compound	space group	theory	result
β-nickel monoaluminide	-	SevenNet-l3i5 (machine-learned potential)	conventional cell volume (2 atoms) 24.04 Å³
zinc-blende HgSe	F-43m	PBEsol	conventional cell volume 231.3 Å³; number of atoms in the cell 8
SbF3 (antimony trifluoride)	R-3	r2SCAN+rVV10	conventional cell volume (hexagonal axes) 481.4 Å³; number of formula units Z 6
ZrV2S4	Cm	PBEsol	conventional cell volume (14 atoms) 232.3 Å³
ordered In0.25Al0.25Ga0.5As0.5Sb0.5	Pm	PBEsol	conventional cell volume 215.8 Å³; number of atoms in the cell 8; volume per atom 26.97 Å³
Na2Zn2O3	P2_1/c	r²SCAN	conventional cell volume (14 atoms) 178.0 Å³
LaLuCCl2	P3m1	r2SCAN+D4	conventional cell volume (5 atoms) 116.2 Å³
TiWCo6	P4/mmm	PBE	conventional cell volume 91.87 Å³; number of atoms in the cell 8; volume per atom 11.48 Å³
YHfN2	R-3m	PET-OMat-S (machine-learned potential)	conventional cell volume (hexagonal axes) 155.3 Å³; number of formula units Z 3
SnSi4	I4_1/amd	GFN1-xTB (tight binding)	conventional cell volume 473.6 Å³; number of formula units Z 4
Pb2CdSn2S5	R-3m	PBEsol	conventional cell volume (hexagonal axes, 30 atoms) 710.1 Å³; volume per atom 23.67 Å³
LaO (lanthanum monoxide)	I-43m	PBEsol	conventional cell volume 405.2 Å³; number of formula units Z 8
MgPdGa	Pnma	r²SCAN	conventional cell volume (12 atoms) 197.9 Å³
Y2Cr2C3	C2/m	r²SCAN	conventional cell volume 187.3 Å³; number of atoms in the cell 14
wurtzite cadmium sulfide	P6_3mc	PBEsol	conventional cell volume (Z = 2) 98.82 Å³
chalcopyrite zinc germanium arsenide	I-42d	r2SCAN-L	conventional cell volume (16 atoms) 365.1 Å³